Calculated properties

EuBrI in Pnma, neutral Br vacancy, 24-atom cell by GGA-PBEsol => mean outward NN displacement Δr around the defect -0.008 Å, displacement d_max of the most displaced host atom 0.152 Å
TaSiC2 in R3m, rhombohedral, neutral V_C center (site 3 of 8), cell size N_atoms = 48 by r²SCAN => mean outward NN displacement Δr around the defect 0.273 Å, displacement d_max of the most displaced host atom 0.588 Å
Al4InP2As3 in Cm, monoclinic, neutral V_As center (site 3 of 3), cell size N_atoms = 30 by r²SCAN => mean outward NN displacement Δr around the defect -0.158 Å, displacement d_max of the most displaced host atom 0.627 Å
W2SSe2Te in P3m1, trigonal, neutral V_W center (next to 3 Se and 3 Te), cell size N_atoms = 24 by r2SCAN+D3(BJ) => mean outward NN displacement Δr around the defect 0.003 Å, displacement d_max of the most displaced host atom 0.356 Å
LaTl2BiSe4 in P2/m, neutral Bi vacancy, 32-atom cell by r²SCAN => mean outward NN displacement Δr around the defect 0.331 Å, displacement d_max of the most displaced host atom 0.779 Å
Rh12Zr3Sc in P4/mmm, tetragonal, neutral Zr_Rh center (site 4 of 5), cell size N_atoms = 32 by r²SCAN => mean outward NN displacement Δr around the defect 0.072 Å, displacement d_max of the most displaced host atom 0.274 Å
Zr4SnC2Sb in P-6m2, neutral Zr vacancy (site 2 of 2), 32-atom cell by r²SCAN => mean outward NN displacement Δr around the defect 0.135 Å, displacement d_max of the most displaced host atom 0.135 Å
W11V5 in P4/mmm, tetragonal, neutral W_V center (site 2 of 3), cell size N_atoms = 32 by r²SCAN => mean outward NN displacement Δr around the defect 0.017 Å, displacement d_max of the most displaced host atom 0.017 Å
Ni8Pt3Mn in P2/m, monoclinic, neutral Ni_Pt center (next to 12 Ni), cell size N_atoms = 24 by r²SCAN => mean outward NN displacement Δr around the defect -0.046 Å, displacement d_max of the most displaced host atom 0.052 Å
VCrMnSi in F-43m, neutral V vacancy, 32-atom cell by GGA-PBEsol => mean outward NN displacement Δr around the defect -0.056 Å, displacement d_max of the most displaced host atom 0.087 Å
In6Pt4Ba in P-6m2, hexagonal, neutral In_Pt center (8-fold site), cell size N_atoms = 33 by r²SCAN => mean outward NN displacement Δr around the defect 0.120 Å, displacement d_max of the most displaced host atom 0.170 Å
Ag3Rh2Mg4 in P-3m1, trigonal, neutral V_Rh center, cell size N_atoms = 36 by r²SCAN => mean outward NN displacement Δr around the defect 0.023 Å, displacement d_max of the most displaced host atom 0.057 Å
ZnHg3S2Se2 in Pmm2, orthorhombic, neutral V_Se center, cell size N_atoms = 32 by r²SCAN => mean outward NN displacement Δr around the defect -0.135 Å, displacement d_max of the most displaced host atom 0.827 Å
Cu2Pt9Ta in P4/mmm, tetragonal, neutral V_Pt center (site 1 of 4), cell size N_atoms = 24 by r²SCAN => mean outward NN displacement Δr around the defect -0.049 Å, displacement d_max of the most displaced host atom 0.075 Å
Nb3Ni in Pm-3n, neutral Nb-on-Ni antisite, 32-atom cell by r²SCAN => mean outward NN displacement Δr around the defect 0.049 Å, displacement d_max of the most displaced host atom 0.050 Å
In2ScRbCl6 in R3, rhombohedral, neutral V_In center (site 2 of 2), cell size N_atoms = 30 by GGA-PBEsol => mean outward NN displacement Δr around the defect 0.069 Å, displacement d_max of the most displaced host atom 2.782 Å
In8N3As5 in I-4m2, tetragonal, neutral V_N center (site 1 of 2), cell size N_atoms = 32 by r²SCAN => mean outward NN displacement Δr around the defect 0.086 Å, displacement d_max of the most displaced host atom 0.167 Å
Rh6HfSb in P4/mmm, tetragonal, neutral V_Sb center, cell size N_atoms = 32 by r²SCAN => mean outward NN displacement Δr around the defect -0.060 Å, displacement d_max of the most displaced host atom 0.090 Å
ordered Mg0.5Hg0.5S in R-3m, rhombohedral, neutral Mg_Hg center, cell size N_atoms = 28 by r²SCAN => mean outward NN displacement Δr around the defect -0.061 Å, displacement d_max of the most displaced host atom 0.061 Å
Co6WNb in P-6m2, hexagonal, neutral V_Co center (site 2 of 2), cell size N_atoms = 24 by GGA-PBEsol => mean outward NN displacement Δr around the defect -0.016 Å, displacement d_max of the most displaced host atom 0.116 Å